HfZr4S3Se7 in P3m1 was studied in HSE06+D3(BJ), where its cell volume V equals 345.2 Å³ and its number of formula units Z equals 1. NdGeBi in Cmcm was studied in HSE06, where its volume of the unit cell equals 322.4 Å³, its number of atoms in the cell equals 12 and its volume per atom equals 26.87 Å³. ordered Hf₀.₅Zr₁.₅Se₃ in R3 was studied in PET-MAD-S 1.6 (machine-learned potential), where its volume of the unit cell (hexagonal axes) equals 713.0 Å³ and its number of atoms in the cell equals 30. Ge₇C in Amm2 was studied in LDA, where its volume of the unit cell (16 atoms) equals 304.4 Å³. Heusler Co₂ZnGe was studied in r2SCAN, where its conventional cell volume equals 184.3 Å³ and its number of atoms in the cell equals 16. Within r2SCAN+D4, Hf₂Se (dihafnium selenide) in P6₃/mmc is found to have a unit-cell volume of 124.6 Å³, a number of formula units Z of 2 and a volume per atom of 20.77 Å³. MnTeO₃F in P2₁/c was studied in PBE+U, where its volume of the conventional unit cell equals 335.0 Å³ and its number of formula units Z equals 4. HgTa2Se4 in Imm2 was studied in r2SCAN+rVV10, where its volume of the unit cell (14 atoms) equals 376.0 Å³ and its volume per atom equals 26.86 Å³.